Calculated properties

At the r2SCAN+U level, Tutton salt Rb₂Mn(SeO₄)₂·6H₂O shows a magnetisation of 0.16 T. At the r2SCAN+rVV10 level, hexagonal BiLaPd [No. 194] shows a mean Bader charge (La) of 1.58 e, a mean Bader charge (Pd) of -0.82 e and a mean Bader charge (Bi) of -0.76 e. According to mBJ, tetragonal Li₂MgPbS₄ [No. 82] has a hole mass (harmonic mean over directions) of 1.073 m_e. According to r2SCAN+rVV10, the (100) surface of La3Se4 [I-43d] (ending in La over 2 Se and, on the other side, ending in 2 Se over 2 La) has a mean surface energy of 0.90 J/m² and a mean tensile surface stress averaged over directions of 0.5 N/m. At the r2SCAN+rVV10 level, orthorhombic AgHfIrS₄ [No. 74] shows a density of 7.26 g/cm³, an energy above competing phases of 65 meV/atom and a cohesive energy of 5.19 eV/atom. According to r2SCAN+rVV10, trigonal CoSeTe [No. 156] has a volume of 20.1 Å³/atom. According to DFT-HSE06, trigonal Ba₈Bi₁₅O₄₈P [No. 149] has a theoretical band gap of 2.31 eV. According to r2SCAN+U, Mo2O5 [Cmm2] has a volume of 13.7 Å³/atom. At the r2SCAN with HSE06 band edges level, a missing sulfur atom in triclinic Ag₂CdGa₂S₈Zn₃ [No. 1] (1a site at (0.39, 0.01, 0.01)) (remark: further charges may be stable) shows a unpaired electrons (charge +2) of 0.00, a unpaired electrons (charge 0) of 0.00 and a unpaired electrons (charge -1) of 1. According to DFT-r2SCAN, Sr3PtAu3 [C2/m] has a nearest neighbours (Pt–Au) of 2.70 Å, a nearest neighbours (Au–Au) of 2.71 Å, a nearest neighbours (Sr–Pt) of 3.10 Å and a nearest neighbours (Sr–Au) of 3.21 Å. According to MGGAC, tetragonal BrCa₂CrO₃ [No. 129] (remark: not the ground state) has a mean electron effective mass of 2.18 m_e. According to DFT-r2SCAN, orthorhombic P₂SbSc₄ [No. 63] has a states at Fermi level with spin-orbit coupling of 0.61 per eV per atom. According to DFT-r2SCAN, Sr(N3)Cl [P21/m] has a mean electron effective mass of 1.20 m_e. According to DFT-r2SCAN, orthorhombic Pd₃Sc₂Ti [No. 65] has a wavelength (dip in reflectance) of 390 nm and a reflectance (dip in reflectance) of 32 %. At the DFT-r2SCAN level, orthorhombic AuCuO [No. 63] shows a volume of 15.4 Å³/atom. At the DFT-r2SCAN level, Na2BeGeO4 [P21/c] shows a mean Bader basin volume (Na) of 8.3 Å³, a mean Bader basin volume (Be) of 1.4 Å³, a mean Bader basin volume (Ge) of 7.9 Å³ and a mean Bader basin volume (O) of 16.3 Å³. At the DFT-r2SCAN level, MgTi [P4/nmm] shows a states at the Fermi level of 0.51 per eV per atom. At the DFT-r2SCAN level, Mn3Pt12Si [P4/mmm] shows a net magnetic moment of 0.88 μB/atom. According to DFT-HSE06, the triclinic O₇Sc₂V₂(001) surface [No. 2] (ScO-terminated, with O beneath, from the bulk band edges) has a surface ionization energy of 5.90 eV. According to r2SCAN+rVV10, trigonal Br₉Sb₂ [No. 164] has a field gradient Vzz (Sb) of -0.14 ×10²¹ V/m², a field gradient's asymmetry (Sb) of 0.00, a quadrupole coupling size (Sb) of 1.89 MHz and a highest NQR line (Sb) of 0.567 MHz. At the r2SCAN+rVV10 with HSE06 band edges level, monolayer PdSe2 on Cu(110) (remark: the sheet didn't stay whole; this method failed a lab check: a barrier's change between two contacts, against spectra) shows an electron barrier of 0.854 eV and a hole barrier of 1.391 eV. According to DFT-r2SCAN, monoclinic CoLiNaO₃ [No. 15] has a mean spins with what they induce (Co) of 2.95 μB. According to r2SCAN with HSE06 band edges, Dy on Tl's site in Li5TlO4 [P42/nmc] has a unpaired electrons outside 4f shells (charge +1) of 1 and a unpaired electrons outside 4f shells (charge 0) of 0.00. According to DFT-r2SCAN, cubic CdLa₄Ru [No. 216] has a bulk modulus of 49 GPa.